Calculated properties

monoclinic palladium iridium oxide (PdIrO4) (#10); DFT-r2SCAN; bulk elastic modulus: 202 GPa
monoclinic scandium osmium chloride (Sc4OsCl4) (#15); DFT-r2SCAN; energy offset between the first and second valence bands: 0.02 eV
tetragonal intermetallic Ti2Ta2Rh (#139); DFT-r2SCAN; interband ε2 at 3 eV: 16; interband ε2 at 5 eV: 11
tetragonal niobium iron phosphide (Nb4FeP) (#124), (100) facet; DFT-r2SCAN; WF: 4.1 eV
Ni7GaSi2 (I4/mmm); DFT-r2SCAN; average Bader volume of Ni: 12.0 Å3; average Bader volume of Ga: 11.5 Å3; average Bader volume of Si: 10.5 Å3
rhombohedral copper gallium titanium oxide (CuGaTi2O6) (#146); DFT-HSE06; theoretical Eg^dir: 2.131 eV
tetragonal intermetallic Hf5Al11 (#99); DFT-r2SCAN; interband ε2 at 3 eV: 19; interband ε2 at 5 eV: 12
crystalline Hf3ZrN4 on amorphous HfO2 with 4.5 O/nm² between them; r2SCAN with HSE06 band edges (remark: a learned potential made the glass; doubtful); hole injection barrier: 4.104 eV
orthorhombic RuOF2 (#71); r2SCAN+rVV10; E_form: -1.7 eV per atom
tetragonal yttrium titanium silicide (YTiSi) (#129), (001) facet; r2SCAN+rVV10; E_surf: 1.0 J/m2
amorphous Al62Si38 oxynitride with 50% N; r2SCAN+rVV10 (remark: a learned potential made the glass); k_min(300 K) in the Cahill-Pohl model: 1.5 W m-1 K-1; high-temperature amorphous limit of thermal conductivity (Cahill–Pohl): 2.1 W m-1 K-1; longitudinal speed of sound: 8.76 km/s; transverse speed of sound: 5.03 km/s
rhombohedral strontium palladium oxide (Sr2Pd3O8) (#166); r2SCAN with spin–orbit coupling (remark: The undoped crystal's own electrons and holes change the coefficient by 10 μV/K or more up to 10¹⁸ per cm³ at 600 K and up to 10¹⁹ at 900 K, and the second set's often at heavier doping and lower temperature too. Those values, of which some even have their sign reversed, hang on the gap, and on giving electrons and holes the same relaxation time. r2SCAN usually makes a gap too narrow. HSE06 gives these bands a gap of 2.35 eV); thermoelectric power of the undoped crystal at 600 K with density-of-states scattering: 237 uV/K; thermoelectric power of the undoped crystal at 900 K with density-of-states scattering: 76 uV/K
cubic perovskite strontium ferrate(IV) (#221), Ba_Sr, 1 in 7; r2SCAN+rVV10 (remark: doubtful: it includes the strain energy of another functional's geometry); substitutional energy: 0.5 eV
Sc3Si5 on H-terminated diamond(111); DFT-r2SCAN; interface energy E_int: -0.05 J/m2
tetragonal Ga2GePo (#122); r2SCAN+rVV10; dip position in the reflection spectrum: 490 nm; reflectance at the dip minimum: 40 %
tetragonal intermetallic Zr2InAl (#123); DFT-PBEsol; ρ(300 K): 22 μΩ·cm